## Ge2 N6 Sr5 in No. 15, vanadium at the Ge position
r²SCAN with HSE06 band edges results
remark: further charges may be stable
emission bandwidth at 300 K for hole capture by a center of charge 0: 0.55 eV

## Nb4 Si3 Ta1 in No. 140
DFT-r2SCAN results
mean net atomic charge of Ta from Bader analysis: 0.57 e
mean net atomic charge of Nb from Bader analysis: 0.79 e
mean net atomic charge of Si from Bader analysis: -1.24 e